DFT results

Interstitial Cu in black P (space group Cmce) was studied in HSE06 hybrid DFT (remark: further charges may be stable), where its transition level below conduction band (+1/0) equals 0.02 eV.

Al on Si's site in BaSi2O5 (space group Pnma) was studied in r²SCAN with HSE06 band edges, where its transition level below conduction band (+1/0) equals 6.51 eV, its transition level above valence band (0/-1) equals 1.68 eV and its transition level below conduction band (0/-1) equals 4.92 eV.

Within r²SCAN with HSE06 band edges, Al on Mg's site in Mg2SiO4 (space group Fd-3m) (remark: further charges may be stable) is found to have a transition level below conduction band (+1/0) of 0.50 eV.

A N-on-O substitution in BaAs₂O₆ (space group C2/c) (Wyckoff position 8f (0.18, 0.38, 0.04)) was studied in r²SCAN with HSE06 band edges, where its transition level below conduction band (+3/+2) equals 4.57 eV, its transition level above valence band (0/-1) equals 2.25 eV and its transition level below conduction band (0/-1) equals 2.75 eV.